Computed values

Pd5Ca (P6/mmm, no. 191) by PBEsol -> formation energy -0.34 eV per atom
parascandolaite (MgKF3) by PBEsol -> lattice constant a 3.985 Å, density 3.160 g/cm³, mean distance to the nearest neighbour 2.157 Å; vs lab value: a = 4 Å (perovskite), density = 3.15 g/cm³ (perovskite)
Na4Si2As2O3 (P321) by r2SCAN -> formation energy -1.61 eV per atom
CuLi3 (Pm-3m, no. 221) by PBE -> density of states within about 0.4 eV of the Fermi level 0.348 states/eV per atom
SnMgBa6O2 (Fm-3m, no. 225) by r2SCAN+rVV10 -> magnetic moment 0.20 μB per atom
Cs4PdAu2H12 (P4/mmm) by r2SCAN+rVV10 -> change of the mean refractive index with pressure 66.06 10⁻³ per GPa, largest stress-optic coefficient 111.9 per TPa, largest acousto-optic figure of merit for longitudinal sound 295.2 10⁻¹⁵ s³/kg, largest Brillouin figure n⁷p²/ρv 1191.9 10⁻⁹ m² s/kg
AlKTe2 (I4/mcm, no. 140) by r2SCAN+rVV10 -> shear modulus 16 GPa, Young's modulus 39 GPa
CH2PN (Cm, no. 8) by r2SCAN+D4 -> magnetic moment 0.00 μB per atom
IrMnK2O6 (R3, no. 146) by r2SCAN -> energy above competing phases 62 meV/atom
Ru2Mg (Fd-3m, no. 227) by PBEsol (remark: without LO-TO splitting) -> highest zone-center phonon 339 cm⁻¹
WCuRbS4 (I-4, no. 82) by r2SCAN+rVV10 -> theoretical band gap 1.72 eV
VPt3O8 (C2/m, no. 12) by r2SCAN -> largest atomic moment 0.82 μB, magnetisation 0.00 T, lead of parallel spins over the best other order -18 meV per magnetic atom
In3Sr (P63/mmc, no. 194) by r2SCAN -> density 6.20 g/cm³, energy above competing phases 57 meV/atom, cohesive energy 2.68 eV/atom, states at Fermi level 0.57 per eV per atom
Fe8Mn2C (Cmmm, no. 65) by r2SCAN -> bulk modulus 155 GPa
Mg2BeF6 (P-31m) by TASK -> theoretical excess of the least direct gap over the band gap in TASK 0.00 eV
CsRb2KS4 (C2) by HSE06 -> theoretical band gap 3.07 eV
Y8P3I8 (P-3m1, no. 164) by r2SCAN+rVV10 -> density 5.02 g/cm³, energy above competing phases 9 meV/atom, cohesive energy 4.63 eV/atom, states at Fermi level 0.33 per eV per atom
NaClO4 (Cmcm) by PBE -> formation energy -0.56 eV per atom; vs lab value: formation enthalpy = -383.3 kJ/mol (298 K)
NbYSi4 (Amm2, no. 38), neutral C_{i} defect, 30-atom cell, μi = μi(pure element) by PBEsol -> formation energy 2.76 eV
ZnO, +2% [0001] uniaxial strain, lateral dimensions fixed by Tersoff (force field) -> energy relative to the unstrained cell 3.197 meV/atom, uniaxial stress, positive in tension 4.329 GPa
BaBeSi3O8 (P3) by r2SCAN -> density 3.33 g/cm³, cohesive energy 6.38 eV/atom
VBiO4 (Cmcm, no. 63) by PBE -> density 5.36 g/cm³, energy above competing phases 29 meV/atom, cohesive energy 5.35 eV/atom; vs lab value: VBiO4 (pucherite, Pbcn): density = 6.63 g/cm³ (calculated from unit cell, X-ray)
Ga2InSe3 (C2/m, no. 12) by an independent-particle absorption spectrum (r2SCAN+rVV10, shifted to HSE06's gap) -> birefringence at 589 nm 0.060, refractive index at 589 nm 2.94, theoretical height of the onset of absorption above the band gap 0.17 eV
FeTe (P42/mmc, no. 131) by r2SCAN -> magnetic moment 0.00 μB per atom